First-principles data

Q: What does r2SCAN+rVV10 give for rhombohedral TlLaI (space group R-3m)?
A: The computed lowest direct energy gap with spin–orbit effects is 0.67 eV.

Task: estimate the r2SCAN+rVV10 result for rhombohedral LaMg3Sb3 (space group R-3).
Answer: rms thermal displacement of La atoms parallel to c at 298 K 0.096 Å, root-mean-square displacement of lanthanum perpendicular to the c axis at 298 K 0.097 Å, rms thermal displacement of Mg atoms parallel to c at 298 K 0.117 Å, root-mean-square displacement of magnesium perpendicular to the c axis at 298 K 0.113 Å, rms thermal displacement of Sb atoms parallel to c at 298 K 0.104 Å and root-mean-square displacement of antimony perpendicular to the c axis at 298 K 0.100 Å

Task: estimate the r2SCAN+rVV10 result for the Ta-terminated TaN(0001) (tungsten carbide type)/CuAu(101) interface.
Answer: W_sep 4.43 J/m², W_ad (capped at 2γ_metal) 2.81 J/m², wetting angle 0 deg and interlayer distance at the interface 2.23 Å

Q: What does r2SCAN give for Cu6TiNbSe8 (space group P-42m)?
A: The formation energy per atom is -0.6 eV atom⁻¹.

Q: What does r2SCAN give for orthorhombic SrCuScS3 (space group Cmcm) (temp. 300 K)?
A: The median group velocity of heat-carrying phonons along the direction of lowest thermal conductivity is 2.7 km/s and the median lifetime of heat-carrying phonons along the direction of lowest thermal conductivity is 14 ps.

Q: What does HSE06 with spin–orbit coupling give for p-type carriers in hexagonal YRh3Si2 (space group P6/mmm)?
A: The Seebeck coefficient S at T = 300 K and doping concentration 1e+18 cm⁻³ is -3 μV/K, the Seebeck coefficient S at T = 300 K and doping concentration 1e+19 cm⁻³ is -3 μV/K, the Seebeck coefficient S at T = 300 K and doping concentration 1e+20 cm⁻³ is -2 μV/K and the Seebeck coefficient S at T = 300 K and doping concentration 1e+21 cm⁻³ is 1 μV/K.

Task: estimate the r2SCAN+rVV10 result for monoclinic C8H6FNO (space group P21).
Answer: hydrostatic pressure coefficient of the energy gap -188 meV/GPa, computed volumetric deformation potential of the energy gap 2.34 eV, computed hydrostatic deformation potential of the lowest direct gap (dE/d ln V) 2.33 eV and B 12.5 GPa

Q: What does r2SCAN give for orthorhombic CuRhGeS4 (space group Imma) (temp. 300 K)?
A: The cutoff frequency for 50% of the phonon heat transport in 100 nm grains is 74 cm-1 and the cutoff frequency for 90% of the phonon heat transport in 100 nm grains is 161 cm-1.

Q: What does r2SCAN with spin–orbit coupling give for p-type carriers in monoclinic Hg2P3Cl (space group C2/c)?
A: The Seebeck coefficient S at T = 900 K and doping concentration 1e+18 cm⁻³ is 666 μV/K, the Seebeck coefficient S at T = 900 K and doping concentration 1e+19 cm⁻³ is 469 μV/K, the Seebeck coefficient S at T = 900 K and doping concentration 1e+20 cm⁻³ is 277 μV/K and the Seebeck coefficient S at T = 900 K and doping concentration 1e+21 cm⁻³ is 118 μV/K.

Q: What does r2SCAN give for trigonal Sr3LaAl8 (space group P3m1)?
A: The minimum Al–Al interatomic distance is 2.86 Å, the d_NN(La–Al) is 3.36 Å and the d_NN(Sr–Al) is 3.37 Å.

Q: What does r2SCAN give for orthorhombic Fe3Co3Ga2 (space group Pmmm)?
A: The ρ_calc is 8.55 g cm⁻³, the energy above the convex hull of competing phases is 61 meV atom⁻¹, the crystal binding energy relative to isolated atoms is 4.39 eV atom⁻¹ and the electronic density of states at the Fermi level N(E_F) is 0.36 per eV per atom.

Q: What does r2SCAN give for orthorhombic Y4N3F (space group Cmmm)?
A: The product of resistivity and electron mean free path along the least favourable axis is 20.2 ×10⁻¹⁶ Ω m².

Q: What does HSE06 give for KGeAsSe3 (space group P21/m)?
A: The computed band gap E_g is 1.1 eV.

Task: estimate the PBEsol result for tetragonal Zr2MoAu (space group P4/mmm) (strained +0.75% in shear between [100] and [001]) (remark: doubtful: differences from other cells or methods may come from unequal k-meshes, smearings or other settings).
Answer: lowest zone-centre optic mode frequency (negative when imaginary) 104.7 cm-1

Task: estimate the r2SCAN with HSE06 band edges result for Ge vacancy in BeZnGe2As4 (space group I-4) (site 2b at 0 0 0.5, in the growth that favours it most) (remark: further charges may be stable).
Answer: E_form at the VBM (q = +2) 2.21 eV, E_form at the VBM (q = +1) 1.88 eV, E_form at the VBM (q = 0) 1.72 eV, E_form at the VBM (q = -2) 4.29 eV, E_form at the VBM (q = -3) 5.13 eV and E_form at the VBM (q = -4) 6.52 eV

Q: What does r2SCAN give for monoclinic MgZr4Co2In4 (space group P2/m)?
A: The average QTAIM charge of Mg is 1.30 e, the average QTAIM charge of Zr is 1.22 e, the average QTAIM charge of Co is -1.31 e and the average QTAIM charge of In is -0.89 e.